Simulation summary

Calculations on Mo2S3Te in Cm with rev-vdW-DF2 yield a cell volume V of 238.0 Å³, a number of formula units Z of 2 and a volume per atom of 19.83 Å³.